Simulation summary

Q: What does DFT-r2SCAN give for C2 Nd28 O41 (P-1)?
A: The shear modulus is 44 GPa and the Young's modulus is 118 GPa.

Q: What does DFT-r2SCAN give for Ag7 Al5 La1 (Imm2) (remark: metallic, and in good metals electrons carry most of the heat)?
A: The bulk over shear modulus is 2.45, the longitudinal sound speed is 4.51 km/s, the transverse sound speed is 2.32 km/s, the mean sound speed is 2.60 km/s, the Debye temperature is 295 K and the minimum lattice thermal conductivity is 0.74 W/(m K).

Task: estimate the DFT-r2SCAN result for Ga1 Ir1 Sr1 (P4/nmm).
Answer: absorption of a small sphere in water (400 to 700 nm) 21 μm²/μm³ and absorption of a small sphere in water (700 to 1350 nm) 4.5 μm²/μm³

Task: estimate the DFT-r2SCAN result for Y2IrGa8 (P4/mmm).
Answer: electrons per atom (filled shells, Y 4d) 2.4, band centre from the Fermi level (filled shells, Y 4d) -2.87 eV, electrons per atom (filled shells, Ir 5d) 8.0, band centre from the Fermi level (filled shells, Ir 5d) -3.46 eV, electrons per atom (filled shells, Ga 4s) 1.1 and band centre from the Fermi level (filled shells, Ga 4s) -6.49 eV

Q: What does DFT-r2SCAN give for Ag1 F8 Sr2 (Immm)?
A: The vibrational free energy (50 K) is 43 meV/atom, the vibrational free energy (100 K) is 41 meV/atom, the vibrational free energy (200 K) is 26 meV/atom, the vibrational free energy (298 K) is 2 meV/atom, the vibrational free energy (600 K) is -113 meV/atom and the vibrational free energy (1000 K) is -324 meV/atom.

Q: What does DFT-HSE06 give for a nitrogen-on-oxygen substitution (NO) in In1 O6 Sr2 Ta1 (C2/m) (site 8j at 0.04 0.26 0.3) (remark: further charges may be stable)?
A: The transition level above valence band (+3/+2) is 1.11 eV, the transition level below conduction band (+3/+2) is 4.61 eV, the transition level above valence band (+2/0) is 1.79 eV, the transition level below conduction band (+2/0) is 3.93 eV, the transition level above valence band (0/-1) is 1.96 eV and the transition level below conduction band (0/-1) is 3.76 eV.

Task: estimate the DFT-r2SCAN result for Ba3 O9 Sc1 Ti2 (P-3m1) (remark: doubtful).
Answer: net moment 0.07 μB per atom

Q: What does PET-MAD-S 1.6+D3(BJ) (machine-learned potential) give for Ba1 Cl1 F5 Si1 (I4mm)?
A: The highest zone-centre vibration of the computed cell is 749.9 cm⁻¹.

Task: estimate the r²SCAN+rVV10 result for Bi2 Pd2 Sr1 (P21/m).
Answer: bulk modulus 75 GPa

Q: What does DFT-r2SCAN give for Ti2C (Fd-3m)?
A: The interband ε2 (3 eV) is 8.8 and the interband ε2 (5 eV) is 8.9.

Q: What does DFT-r2SCAN give for Al2 Ni1 Yb1 (Cmcm)?
A: The resistivity times mean free path along worst axis is 18.9 ×10⁻¹⁶ Ω m².

Q: What does DFT-HSE06 give for N1 Nb2 Ta1 (Cmmm) (on the lattice of TaCr2N)?
A: The lowest optical phonon at the zone centre (negative if imaginary) is 167.3 cm⁻¹.

Task: estimate the r²SCAN+rVV10 result for Al2 S1 Se2 (I41md) (at 300 K).
Answer: frequency below which heat is carried in 100 nm grains (50%) 44 cm-1 and frequency below which heat is carried in 100 nm grains (90%) 168 cm-1

Task: estimate the r²SCAN+rVV10 result for the (10-14) surface of Ca2NCl (R-3m).
Answer: surface ionization energy 3.53 eV

Q: What does DFT-r2SCAN give for Ba2CuAuO4 (P4/mmm) (remark: without LO-TO splitting)?
A: The top optical phonon is 585 cm⁻¹.

Task: estimate the DFT-r2SCAN result for Gd5 Lu3 O12 (I212121).
Answer: bulk modulus 148 GPa

Task: estimate the DFT-r2SCAN result for B1 Si2 Ti6 (P-62m).
Answer: phonon-limited resistivity at 300 K along the best direction 13.04 μΩ cm

Q: What does DFT-r2SCAN give for Pt1 Ta1 (Pmma)?
A: The density of states within about 0.2 eV of the Fermi level is 0.769 states/eV per atom, the mean Fermi velocity is 4.081 10⁵ m/s, the shear modulus (Hill average) is 106.3 GPa, the Young's modulus (Hill average) is 281.1 GPa, the Poisson's ratio (Hill average) is 0.323 and the longitudinal speed of sound in a polycrystal is 4.586 km/s.

Q: What does DFT-r2SCAN give for O12 Rb1 Se2 V3 (P63)?
A: The mean electron mass is 10.00 electron masses.

Q: What does DFT-r2SCAN give for Co6 Ge6 U1 (P6/mmm)?
A: The interband ε2 (0.5 eV) is 44, the interband ε2 (0.75 eV) is 35, the interband ε2 (1 eV) is 34, the interband ε2 (1.25 eV) is 28, the interband ε2 (1.5 eV) is 25 and the interband ε2 (2 eV) is 17.

Q: What does DFT-r2SCAN give for Hg1 Mg2 S3 (Fdd2)?
A: The percent change of axes for 1 percent of volume (a) is 0.34, the percent change of axes for 1 percent of volume (b) is 0.34 and the percent change of axes for 1 percent of volume (c) is 0.31.

Task: estimate the DFT-r2SCAN result for As2 Ba1 Cu4 (Cmmm) (+2.4% biaxial strain in the (100) plane, other dimensions held).
Answer: mean distance to the nearest neighbour 2.578 Å, shortest distance from Ba to its first shell of neighbours 3.511 Å and longest distance from Ba to its first shell of neighbours 3.853 Å

Task: estimate the r²SCAN+rVV10 result for Au3 Hf1 (Pmmn).
Answer: volume 17.7 Å³ per atom

Q: What does r²SCAN+U give for Sr3Fe2O7 (I4/mmm)?
A: The rms displacement along one axis at 0 K (Sr) is 0.038 Å, the rms displacement along one axis at 0 K (Fe) is 0.035 Å and the rms displacement along one axis at 0 K (O) is 0.060 Å.